Computed values

ZrRh₆Si₄ (P6̄m2) was studied in linear response in PBEsol, where its electron-phonon interaction constant λ equals 0.29.